Pm-3m SrMg(111) on Pa-3 MgTe2(100) was studied in r2SCAN+rVV10 (remark: this method failed a lab check: work of separation), where its work of separation equals 2.49 J/m².
the beryllium aluminum telluride BeAl2Te4 [I-4] was studied in PET-OMat-S (machine-learned potential), where its lowest optical phonon at the zone centre (negative if imaginary) equals 70.54 cm⁻¹, its mean lattice thermal conductivity at 300 K equals 7.968 W/(m K), its lattice thermal conductivity across the c axis at 300 K equals 8.100 W/(m K), its lattice thermal conductivity along the c axis at 300 K equals 7.702 W/(m K) and its mean lattice thermal conductivity at 300 K with a single isotope of each element equals 8.563 W/(m K).
Within r2SCAN, the (001) face of ScNiCu2 intermetallic [Pmmn] (no spin) is found to have a work function of 4.65 eV.
anti-K2NiF4-type Ca4As2O was studied in derived from HSE06 and from an estimate of the branch point (r2SCAN+rVV10), where its shifted height of the branch point above the valence-band top equals 0.962 eV.
Within r2SCAN+rVV10 with HSE06 band edges, a H interstitial defect (H_i) in Cu2HgGeTe2Se2 [C2] (in the growth that favours it most) is found to have a formation energy with Fermi level in mid gap of 1.48 eV.
Within r2SCAN, the (11-20) face of iron cobalt germanide FeCo3Ge [R-3m] is found to have a surface energy of 2.02 J/m2.
Within r2SCAN, Ta4GaB [P4/nbm] is found to have a formation energy of -0.38 eV/atom.
Within r2SCAN with HSE06 band edges, O-site S (SO) in silver molybdenum oxide Ag6Mo10O33 [P-1] (site 2i at 0.04 0.62 0.63, in equilibrium with the phases into which the crystal would decompose) (remark: further charges may be stable) is found to have a formation energy with Fermi level at valence band top (charge +2) of 3.03 eV, a formation energy with Fermi level at valence band top (charge +1) of 3.34 eV and a formation energy with Fermi level at valence band top (charge 0) of 4.15 eV.
Within PBEsol, N-site Se (SeN) in CrMo2CN2 [P-6m2] (1 in 8) (remark: doubtful) is found to have a substitution energy of 3.32 eV.
Cs2MoO2S2 [P2_1/c] was studied in r2SCAN+rVV10, where its theoretical least direct gap equals 2.71 eV.
The (110) face of ErAu2In intermetallic [Fm-3m] (4.9 Å film) was studied in EV93, where its net magnetic moment equals 0.61 μB/atom.
Within DD-r2SCANH, the lanthanum molybdenum nitride LaMoN3 [Pmc2_1] is found to have a theoretical band gap of 2.17 eV.